First-principles data

With r²SCAN, we obtain for Y<sub>2</sub>CoZn<sub>3</sub> in No. 8 a largest spin moment within a sphere of 1.71 μB. Calculations on a missing indium atom in InNbO<sub>4</sub> in No. 12 with r2SCAN with HSE06 band edges (remark: further charges may be stable) yield a unpaired electrons (charge +2) of 1, a unpaired electrons (charge +1) of 2 and a unpaired electrons (charge -3) of 0.00. With r2SCAN+rVV10 with HSE06 band edges, we obtain for Al(100) deposited on CaSe(100) (remark: this method failed a lab check: a barrier's change between two metals on one substrate) an electron barrier of 1.14 eV and a hole barrier of 1.71 eV. Calculations on C12H9BrN2 in P-1 with r2SCAN+rVV10 yield a mean electron effective mass of 5.10 electron masses. Calculations on Rb<sub>2</sub>Hg<sub>2</sub>PdBr<sub>4</sub>Cl<sub>4</sub> in No. 12 with r2SCAN+rVV10 yield a field gradient Vzz (Rb) of -2.17 ×10²¹ V/m², a field gradient's asymmetry (Rb) of 0.57, a quadrupole coupling size (Rb) of 7.00 MHz, a highest NQR line (Rb) of 3.69 MHz, a field gradient Vzz (Cl) of 16.1 ×10²¹ V/m² and a field gradient's asymmetry (Cl) of 0.28. With HSE, we obtain for a hydrogen–zirconium defect pair (H<sub>i</sub>–Zr<sub>La</sub>) in hexagonal La<sub>2</sub>O<sub>3</sub> a transition level above valence band (+2/0) of 3.36 eV, a transition level below conduction band (+2/0) of 1.95 eV, a transition level above valence band (0/-2) of 4.88 eV and a transition level below conduction band (0/-2) of 0.43 eV. Calculations on Na2MgHf2Te6 in C2/m with r2SCAN+rVV10 yield a formation energy of -1.03 eV per atom. Calculations on MnF2 in Pa-3 with r2SCAN+U yield an isochoric specific heat at 298 K of 0.708 J/(g K). Calculations on Eu2AlH7 in C2/c with r²SCAN yield a mean Bader charge (Eu) of 1.47 e, a mean Bader charge (Al) of 2.34 e and a mean Bader charge (H) of -0.75 e. With rev-vdW-DF2, we obtain for KMoOCl<sub>5</sub> in No. 12 a density of 2.56 g/cm³ and an energy above competing phases of 16 meV/atom. With the study of a defect (r2SCAN, against HSE06's band edges), we obtain for lead incorporated on the silicon sublattice in Zn<sub>2</sub>GeSiP<sub>4</sub> in No. 82 a defect's formation energy in mid-gap, under the growth that favours it of 1.12 eV and a defect's formation energy in mid-gap on its cheapest site, under the growth that favours it of 1.12 eV. With r²SCAN, we obtain for CaAu<sub>4</sub>Zn<sub>2</sub>Sn in No. 166 a computed band gap of 0.00 eV. Calculations on Mg<sub>2</sub>IBr<sub>3</sub> in No. 164 with r2SCAN+rVV10 yield a volume of 28.8 Å³ per atom. Calculations on Gd<sub>4</sub>Al<sub>4</sub>O<sub>11</sub> in No. 6 with r²SCAN yield an elastic constant (C44) of 137 GPa, an elastic constant (C55) of 95.3 GPa, an elastic constant (C66) of 133 GPa, an elastic constant (C15) of -4.5 GPa, an elastic constant (C25) of -3.7 GPa and an elastic constant (C35) of -0.1 GPa. With r²SCAN, we obtain for Ag<sub>9</sub>Zn<sub>2</sub>Ga in No. 123 a field gradient Vzz (Zn) of 0.23 ×10²¹ V/m², a field gradient's asymmetry (Zn) of 0.00, a quadrupole coupling size (Zn) of 0.677 MHz, a highest NQR line (Zn) of 0.203 MHz, a field gradient Vzz (Ga) of -0.36 ×10²¹ V/m² and a field gradient's asymmetry (Ga) of 0.00. With r2SCAN with HSE06 band edges, we obtain for germanium incorporated on the indium sublattice in ZrAuIn in No. 216 (at the chemical potential limit most favorable to the defect) a formation energy with Fermi level in mid gap of 0.38 eV. Calculations on Mo<sub>2</sub>Ru<sub>4</sub>AgAl in No. 166 with GGA-PBEsol yield a lowest optical phonon at the zone centre (negative if imaginary) of 116.2 cm⁻¹, a resistivity from phonons at 300 K (in the basal plane) of 66.13 μΩ cm, a resistivity from phonons at 300 K (along c) of 43.84 μΩ cm, an electron-phonon coupling constant λ of 0.338 and an electrons' mean free path at 300 K of 6.843 nm. Calculations on NaZnSbS<sub>3</sub> in No. 11 with r2SCAN+rVV10 yield a hole mass (along b) of 0.58 m_e, a hole mass (normal to the ab plane) of 2.2 m_e and a hole mass (along a) of 5.5 m_e. With r2SCAN with spin–orbit coupling, we obtain for FeNiRh in No. 107 an orbital moments (spins along c, Ni) of 0.084 μB and an orbital moments (spins along a, Ni) of 0.059 μB. Calculations on GdO<sub>2</sub> in No. 136 with r²SCAN yield a net magnetic moment of 2.00 μB per atom. Calculations on LaCu<sub>2</sub>Ga<sub>3</sub> in No. 191 (-1.6% equibiaxial strain in (10-10)) with r²SCAN yield a lowest optical phonon at the zone centre (negative if imaginary) of 87.94 cm⁻¹. Calculations on RuO2 in P42/mnm (+3% biaxial strain in the (110) plane) with MACE-MPA-0 (machine-learned potential) yield an energy relative to the unstrained cell of 27.08 meV/atom and a mean in-plane stress, positive in tension of 13.47 GPa. Calculations on Ba<sub>3</sub>Ge<sub>2</sub>Te<sub>6</sub> in No. 139 with r2SCAN+rVV10 yield a colour CIELAB (L*) of 56, a colour CIELAB (a*) of -5, a colour CIELAB (b*) of 0.00 and a colour CIELAB (C*) of 5. With r²SCAN, we obtain for HfTi<sub>2</sub>N<sub>3</sub> in No. 71 a plasma energy of 7.0 eV, a root mean square Fermi speed of 0.70 ×10⁶ m/s, a coupling weighted logarithmic mean phonon energy of 27 meV, a coupling weighted root mean square phonon energy of 36 meV, a lambda times mean square phonon energy of 1100 meV² and a phonon energy below which half of lambda lies of 25 meV.